Simulation summary

At the optB88-vdW level, Ba2MnZn2P2O2 (I4/mmm, no. 139) shows a mean density of states in a window of roughly ±0.2 eV centred on E_F of 0.333 states/eV per atom, a spin polarisation in the vicinity of the Fermi level of -71.98 % and a maximum spin magnetic moment on a single atom of 3.965 μB. According to HSE, VPt3 (Pm-3m, no. 221) (+2% uniaxial strain along [111]) has a mean density of states in a window of roughly ±0.2 eV centred on E_F of 0.471 states/eV per atom, a spin polarisation in the vicinity of the Fermi level of 48.98 %, a maximum spin magnetic moment on a single atom of 1.936 μB, an energy relative to the unstrained structure of 6.203 meV atom⁻¹ and a uniaxial stress σ (positive in tension) of 6.682 GPa. In the lab, unstrained VPt3 (phase not stated) shows an ordered moment of 1 μB (for V, 1.7 K, atomically ordered). According to r²SCAN, MoGeSi (C2/c, no. 15) has a mean density of states in a window of roughly ±0.2 eV centred on E_F of 0.243 states/eV per atom, a direction-averaged ω_p of 2.115 eV and a direction-averaged ρλ of 42.55 10⁻¹⁶ Ω m². According to GGA-PBEsol, Cu2Al (P4/nmm, no. 129) has a mean density of states in a window of roughly ±0.2 eV centred on E_F of 0.373 states/eV per atom, a direction-averaged ω_p of 9.248 eV, a Drude ħω_p (ab-plane component) of 9.704 eV, a Drude plasma frequency for light polarized along c of 8.261 eV, a direction-averaged ρλ of 6.457 10⁻¹⁶ Ω m² and a (ρλ)_ab of 5.827 10⁻¹⁶ Ω m². At the HSE level, Sc2Te (P-3m1, no. 164) shows a mean density of states in a window of roughly ±0.2 eV centred on E_F of 1.105 states/eV per atom and a mean carrier speed at the Fermi energy of 2.647 10⁵ m/s. At the GGA-PBEsol level, a (0001)-oriented slab of Li (about 15 Å thick, with Ag for the outermost Li) shows a mean density of states in a window of roughly ±0.2 eV centred on E_F of 0.380 states/eV per atom. According to WC, ordered Mo0.5W0.5Ge2 (Cmmm, no. 65) (at 6 GPa) has a mean density of states in a window of roughly ±0.2 eV centred on E_F of 0.249 states/eV per atom. At the HSE level, Hf3TaN4 (P4/mmm) shows a mean density of states in a window of roughly ±0.2 eV centred on E_F of 0.261 states/eV per atom. According to HSE12s+SOC, YTaAl (P4/nmm) has a mean density of states in a window of roughly ±0.2 eV centred on E_F of 0.468 states/eV per atom. According to optB88-vdW, NiAg5In4 (C2/m, no. 12) (-1.2% biaxial strain in the (001) plane) has a mean density of states in a window of roughly ±0.2 eV centred on E_F of 0.426 states/eV per atom. At the GGA-PBEsol level, Pt2Co3In3 (P-62m, no. 189) shows a mean density of states in a window of roughly ±0.2 eV centred on E_F of 0.895 states/eV per atom, a spin polarisation in the vicinity of the Fermi level of -77.61 % and a maximum spin magnetic moment on a single atom of 1.267 μB. At the SG4 level, Pt5Sn2 (P4/mmm, no. 123) (+1% uniaxial strain along [110]) shows a mean density of states in a window of roughly ±0.2 eV centred on E_F of 0.202 states/eV per atom, an energy relative to the unstrained structure of 1.120 meV atom⁻¹ and a uniaxial stress σ (positive in tension) of 2.010 GPa.